Calculations on triclinic strontium silver neptunium chloride SrAg2NpCl8 [P-1] with r2SCAN+U yield a conventional cell volume (Z = 1) of 352.3 Å³.
With r2SCAN meta-GGA, we obtain for tetragonal MnPd9Al2 intermetallic [P4/mmm] a conventional cell volume (Z = 1) of 175.3 Å³ and a volume per atom of 14.61 Å³.
Calculations on Pb4SnS2Se3 [R-3m] with DFT (PBEsol) yield a conventional cell volume (hexagonal axes) of 806.6 Å³ and a number of atoms in the cell of 30.
Calculations on orthorhombic strontium iridium oxide SrIrO3 [Pnma] with r2SCAN meta-GGA yield a conventional cell volume of 272.4 Å³ and a number of formula units Z of 4.
With SevenNet-l3i5+D3(BJ) (machine-learned potential), we obtain for tetragonal ScLuO2Br2 [P4mm] a conventional cell volume of 112.3 Å³ and a number of formula units Z of 1.
Calculations on trigonal potassium sodium hafnium fluoride KNaHfF6 [P312] with r2SCAN meta-GGA yield a conventional cell volume (Z = 1) of 157.1 Å³.
With DFT (PBE), we obtain for orthorhombic potassium iron hafnium oxide KFeHf2O6 [Amm2] a conventional cell volume of 280.6 Å³ and a number of formula units Z of 2.
With PET-MAD-S 1.6 (machine-learned potential), we obtain for zinc-blende AlAs a conventional cell volume (Z = 4) of 183.4 Å³ and a volume per atom of 22.92 Å³.